Q: What does r2SCAN+SOC give for Mo$_7$Ge (Pm$\bar{3}$, No. 200)?
A: The volume of the unit cell (Z = 1) is 124.1 Å³.